According to PBEsol, Al2SSe2 (space group Imm2, #44) has a conventional cell volume (Z = 2) of 236.4 Å³ and a volume per atom of 23.64 Å³.